Simulation summary

Compound  Symmetry  Functional  ΔE(VB1–VB2) [eV]
BaZrS3  C2/m  r2SCAN+rVV10  0.03
Li6HfZr2N6  P-31m  r²SCAN  0.00
C10H18FNO3  P21  r2SCAN+rVV10  0.00
KAgTeCl6  P312  r2SCAN+rVV10  0.00